Calculated properties

Formula, Space group, Case, experiment, Theory, Remark, Result
Mg₂Rh₃Sb, "P3̄m1, trigonal", -, -, DFT (r2SCAN), -, calculated band-gap energy 0.00 eV
C₂₄H₃₆N₂NiO₈, "P1, triclinic", -, -, r²SCAN+rVV10, -, 2p-projected electron count per N site in the occupied bands 3.3; N 2p-band center vs. VBM (occupied states) -5.18 eV; 1s-projected electron count per H site in the occupied bands 0.6; H 1s-band center vs. VBM (occupied states) -5.87 eV; 3d-projected electron count per Ni site in the occupied bands 8.3; Ni 3d-band center vs. VBM (occupied states) -1.62 eV
V2PdN, R3m, -, -, hybrid DFT (HSE06), -, calculated band-gap energy 0.00 eV
α-B₆O(0001)/monoclinic Nb₂O₅(100), -, -, -, r²SCAN+rVV10 with HSE06 band edges, -, valence-band offset (film minus the substrate) 1.07 eV; conduction-band offset (film minus the substrate) -0.24 eV
ordered Mg₀.₉₃₇₅Zn₀.₀₆₂₅S, "Cmm2, orthorhombic", -, -, DFT (r2SCAN), -, density ρ 2.18 g/cc; energy relative to competing phases 32 meV per atom; crystal binding energy relative to isolated atoms 3.93 eV/atom
Nb₅N₆, "P6₃/mcm, hexagonal", -, -, DFT (r2SCAN), -, rate of change of the top mode's frequency with pressure 3.7 cm-1/GPa; Gruneisen parameter of the highest phonon mode 1.60; γ_min for phonon modes with ω ≥ 50 cm-1 0.92; bulk modulus of elasticity 287 GPa
K6Na3GaSb4, P63/mmc, "K on Na's site, in the growth that favours it most", -, r²SCAN+rVV10 with HSE06 band edges, -, charge-state +1 formation energy (EF at the VB maximum) -0.05 eV; charge-state 0 formation energy (EF at the VB maximum) 0.03 eV; charge-state -1 formation energy (EF at the VB maximum) 1.62 eV
Ba₂PtSe, "R3̄m, rhombohedral", -, -, r²SCAN+rVV10 shifted to the HSE06 gap, -, calculated onset energy in excess of the band gap Eg 0.10 eV; threshold energy for direct absorption of 10 per micrometer 2.44 eV; direct-transition absorption coefficient α(589 nm) 0.00 per μm; ideal solar conversion efficiency of a 0.5 micron thick PV cell without phonon-assisted absorption 18.7 %
RbPdUS3, Cmcm, -, -, r²SCAN+rVV10, -, maximum local spin magnetic moment μ_spin within a sphere 1.43 Bohr magnetons
Rb₃HgGe₂Br₉, "P3̄m1, trigonal", -, -, r²SCAN+rVV10, -, electric field gradient Vzz at Ge -0.23 ×10²¹ V/m²; asymmetry parameter η of the Ge EFG tensor 0.00; modulus of the germanium nuclear quadrupole coupling e²Qq/h 1.10 MHz; highest Ge NQR frequency 0.183 MHz
beta-Ga2O3, C2/m, Fe on Ga's site next to Mg on Ga's site, -, hybrid DFT (HSE06), shallow levels aren't counted, upper limit of the stable charge-state range 1 e; lowest stable charge state -1 e
Sr₃SbBO₃, "P6₃/mmc, hexagonal", "terbium at the strontium position, site 2b at 0 0 0.25", -, r²SCAN with HSE06 band edges, further charges may be stable; 4f levels left out, (0/1+) donor level above the valence band 2.40 eV; (0/1+) donor level below the conduction band 0.53 eV
Ca2PdSn, P4/mmm, -, -, OFR2, -, formation energy -0.62 eV/atom
Ba2RuAlO6, R-3m, -, -, PBEsol+DMFT, not the ground state, highest long-lived on-site d-electron moment in the paramagnetic (PM) phase 2.326 Bohr magnetons; largest instantaneous d-shell magnetic moment 2.650 Bohr magnetons
ScGaCu2O4, P-3m1, 1 + 1 superlattice, -, DFT (PBEsol), -, formation energy -1.90 eV/atom
LaMnN₂, "Pmmn, orthorhombic", at 600 K, -, DFT (r2SCAN), -, size of cubic forces relative to harmonic forces in per cent for classical thermal motion 20; percentage share of four-phonon interactions in the scattering of heat-conducting phonons 9; percentage of lattice thermal conductivity from wave-like tunnelling 9
YSeF, Cmcm, -, -, DFT (r2SCAN), -, effective mass of electrons along the crystallographic a axis 1.1 m0; c-axis electron effective mass 2.1 m0; electron effective mass along b 11 m0
1T-ZrS₂, -, -, -, r²SCAN+rVV10, -, sum of the 0 K compliance matrix elements S11 and S12 6.05 1/TPa; compliance coefficient S13 (0 K) -1.40 1/TPa; compliance coefficient S33 (0 K) 29.2 1/TPa
fcc Pd(111) on top of α-SnWO₄(010), -, -, -, r²SCAN+rVV10 with HSE06 band edges, this method failed a lab check: a barrier's change between two metals on one substrate, φBn 0.659 eV; φBp 1.12 eV
K₂NiPbO₄, "P2/m, monoclinic", spins alternating (100) planes, -, DFT (r2SCAN), -, density ρ 6.070 g/cc; average nearest-neighbor distance 2.264 Å
Ca₄P₆N₁₂S, "I4̄3m, cubic", at 300 K, -, DFT (r2SCAN), -, size of cubic forces relative to harmonic forces in per cent for classical thermal motion 12; percentage share of four-phonon interactions in the scattering of heat-conducting phonons 15; percentage of lattice thermal conductivity from wave-like tunnelling 13
YCo₃Si, "R3̄m, rhombohedral", -, -, DFT (r2SCAN), -, density ρ 6.98 g/cc; energy relative to competing phases 90 meV per atom; crystal binding energy relative to isolated atoms 4.94 eV/atom; density of states at the Fermi level 0.56 per eV per atom
C40 CrSi₂, "P6₂22, hexagonal", -, "hole mass = 3 m_e (C40, in the basal plane), hole mass = 5 m_e (C40, along c)", DFT (r2SCAN), -, mh* (ab plane) 1.7 m0; hole effective mass along c 0.78 m0
RbAgNpCl₆, "P3̄1c, trigonal", -, -, r²SCAN+rVV10, -, convex hull distance ΔE_hull 30 meV per atom; crystal binding energy relative to isolated atoms 3.76 eV/atom; density ρ 3.64 g/cc; ΔHf (incl. SOC) -1.896 eV/atom